DFT results

TiAlS3 in R32, no. 155 | r²SCAN+rVV10 | cell volume (hexagonal axes) 532.5 Å³ | number of atoms in the cell 30 | volume per atom 17.75 Å³
Li2SiSSe2 in Cmc2_1, no. 36 | r2SCAN meta-GGA | volume of the conventional unit cell 523.2 Å³ | number of atoms in the cell 24
germanium diselenide in Ibam, no. 72 | PET-MAD-S 1.6+D3(BJ) (machine-learned potential) | volume of the conventional unit cell 349.2 Å³ | number of formula units Z 4
W2TaHfC in P4/mmm, no. 123 | r2SCAN meta-GGA | unit cell volume (5 atoms) 76.80 Å³
In2AgPS2 in I-4m2, no. 119 | GGA-PBEsol | unit-cell volume 292.8 Å³ | number of formula units Z 2 | volume per atom 24.40 Å³
Nb3WTi2C6 in C2/m | GGA-PBEsol | unit cell volume 251.6 Å³ | number of formula units Z 2
Mg4AuIn in I422 | HSE06 hybrid DFT | unit cell volume 264.7 Å³ | number of atoms in the cell 12
SiC3O8 in C2, no. 5 | MACE-MPA-0 (machine-learned potential) | volume of the unit cell 219.4 Å³ | number of atoms in the cell 24